Computed values

When Mg substituting for Li in LiTbSe₂ [R3̄m, rhombohedral] is calculated with r²SCAN with HSE06 band edges (remark: further charges may be stable; 4f levels left out), the transition level above valence band (+1/0) is 2.29 eV and the transition level below conduction band (+1/0) is 0.02 eV.
We ran r²SCAN with HSE06 band edges on Ge vacancy in Mg2GeSe4 [Pnma] (remark: further charges may be stable) and found that its transition level above valence band (+2/+1) is 0.90 eV, its transition level below conduction band (+2/+1) is 1.52 eV, its transition level above valence band (+1/0) is 1.28 eV and its transition level below conduction band (+1/0) is 1.15 eV.
We ran r²SCAN with HSE06 band edges on interstitial H in ordered Hg₀.₅Cd₀.₅O [R3̄m, rhombohedral] and found that its transition level above valence band (+1/0) is 1.85 eV and its transition level below conduction band (+1/0) is 0.06 eV.
When interstitial H in MoO₃ [P6₃/m, hexagonal] is calculated with r²SCAN with HSE06 band edges, the transition level above valence band (+1/0) is 3.30 eV and the transition level below conduction band (+1/0) is 1.02 eV.
When interstitial H paired with Na substituting for Sn in romarchite (SnO) is calculated with HSE06 (remark: at or just beyond a band edge in HSE06), the transition level above valence band (0/-2) is 0.63 eV and the transition level below conduction band (0/-2) is -0.01 eV.
We ran HSE06 on N substituting for O in Ag₂Ta₄O₁₁ [R3̄c, rhombohedral] (site 36f at 0.03 0.28 0.53) and found that its transition level above valence band (0/-1) is 1.33 eV and its transition level below conduction band (0/-1) is 2.80 eV.
We ran HSE06 on Zr substituting for Lu in Lu₅GaS₉ [P1̄, triclinic] (site 2i at 0.36 0.16 0.77) (remark: further charges may be stable) and found that its transition level above valence band (+1/0) is 2.27 eV and its transition level below conduction band (+1/0) is 0.48 eV.
When Br substituting for O in glassy Sc₄₀O₆₀ (mean over sites) is calculated with HSE06 (remark: this method failed its lab check; a learned potential made the glass), the transition level above valence band (+1/0) is 4.69 eV, the transition level below conduction band (+1/0) is 0.79 eV, the transition level above valence band (0/-1) is 5.12 eV and the transition level below conduction band (0/-1) is 0.36 eV.